Computed values

DFT-r2SCAN run on Sc5NS4 (I4/m) finished: reflectance (450 nm) = 12 %, reflectance (550 nm) = 33 %, reflectance (633 nm) = 51 %, reflectance (650 nm) = 55 %
DFT-r2SCAN run on Ru5RhAl6 (#65) finished: reflectance (450 nm) = 36 %, reflectance (550 nm) = 28 %, reflectance (633 nm) = 42 %, reflectance (650 nm) = 49 %
DFT-r2SCAN run on NbIrGe (Pnma) finished: reflectance (450 nm) = 51 %, reflectance (550 nm) = 55 %, reflectance (633 nm) = 55 %, reflectance (650 nm) = 55 %
DFT-r2SCAN run on Pd4Ag3Au2 (#12) finished: reflectance (450 nm) = 53 %, reflectance (550 nm) = 58 %, reflectance (633 nm) = 60 %, reflectance (650 nm) = 61 %
DFT-r2SCAN run on Zr5Si2Se2 (#64) finished: reflectance (450 nm) = 43 %, reflectance (550 nm) = 50 %, reflectance (633 nm) = 51 %, reflectance (650 nm) = 52 %
r²SCAN+rVV10 run on La8Si3Te4S (R-3m) finished: reflectance (450 nm) = 32 %, reflectance (550 nm) = 29 %, reflectance (633 nm) = 30 %, reflectance (650 nm) = 30 %
DFT-r2SCAN run on HfPd5P (#123) finished: reflectance (450 nm) = 50 %, reflectance (550 nm) = 59 %, reflectance (633 nm) = 56 %, reflectance (650 nm) = 56 %
DFT-r2SCAN run on Ni9Sn2S2 (#119) finished: reflectance (450 nm) = 49 %, reflectance (550 nm) = 61 %, reflectance (633 nm) = 69 %, reflectance (650 nm) = 69 %
DFT-r2SCAN run on Zn3Ga (P21/m) finished: reflectance (450 nm) = 80 %, reflectance (550 nm) = 76 %, reflectance (633 nm) = 76 %, reflectance (650 nm) = 76 %
DFT-r2SCAN run on SrCaPdAg (F-43m) finished: reflectance (450 nm) = 45 %, reflectance (550 nm) = 65 %, reflectance (633 nm) = 69 %, reflectance (650 nm) = 69 %
DFT-r2SCAN run on HfMo (Imma) finished: reflectance (450 nm) = 53 %, reflectance (550 nm) = 50 %, reflectance (633 nm) = 49 %, reflectance (650 nm) = 50 %
DFT-r2SCAN run on Ca3RhCu (Pmmn) finished: reflectance (450 nm) = 50 %, reflectance (550 nm) = 53 %, reflectance (633 nm) = 52 %, reflectance (650 nm) = 53 %
DFT-r2SCAN run on ScNi3B2 (#74) finished: reflectance (450 nm) = 41 %, reflectance (550 nm) = 45 %, reflectance (633 nm) = 53 %, reflectance (650 nm) = 55 %
DFT-r2SCAN run on Nb2Ru5ZnB2 (#127) finished: reflectance (450 nm) = 55 %, reflectance (550 nm) = 55 %, reflectance (633 nm) = 56 %, reflectance (650 nm) = 57 %
DFT-r2SCAN run on Hf3Zr2Pt3 (#193) finished: reflectance (450 nm) = 52 %, reflectance (550 nm) = 50 %, reflectance (633 nm) = 53 %, reflectance (650 nm) = 53 %
DFT-r2SCAN run on ScNi9Ge2 (P4/mmm) finished: reflectance (450 nm) = 52 %, reflectance (550 nm) = 62 %, reflectance (633 nm) = 67 %, reflectance (650 nm) = 68 %
DFT-r2SCAN run on Ba2Au6GaSi2 (R-3m) finished: reflectance (450 nm) = 45 %, reflectance (550 nm) = 53 %, reflectance (633 nm) = 54 %, reflectance (650 nm) = 53 %
r²SCAN+rVV10 run on Sb8Se3 (R-3m) finished: reflectance (450 nm) = 65 %, reflectance (550 nm) = 66 %, reflectance (633 nm) = 62 %, reflectance (650 nm) = 61 %
DFT-r2SCAN run on Ca5ScAg6 (#65) finished: reflectance (450 nm) = 54 %, reflectance (550 nm) = 62 %, reflectance (633 nm) = 65 %, reflectance (650 nm) = 63 %
DFT-r2SCAN run on Ru5ZnSi4 (#123) finished: reflectance (450 nm) = 41 %, reflectance (550 nm) = 36 %, reflectance (633 nm) = 38 %, reflectance (650 nm) = 39 %
DFT-r2SCAN run on Sc4Mg3Al (#166) finished: reflectance (450 nm) = 56 %, reflectance (550 nm) = 55 %, reflectance (633 nm) = 57 %, reflectance (650 nm) = 57 %
DFT-r2SCAN run on CaCu2Ge2 (#139) finished: reflectance (450 nm) = 41 %, reflectance (550 nm) = 36 %, reflectance (633 nm) = 36 %, reflectance (650 nm) = 36 %
DFT-r2SCAN run on ThIrAl (P-62m) finished: reflectance (450 nm) = 48 %, reflectance (550 nm) = 49 %, reflectance (633 nm) = 52 %, reflectance (650 nm) = 52 %
DFT-r2SCAN run on YSc2Ag2 (#63) finished: reflectance (450 nm) = 44 %, reflectance (550 nm) = 45 %, reflectance (633 nm) = 50 %, reflectance (650 nm) = 51 %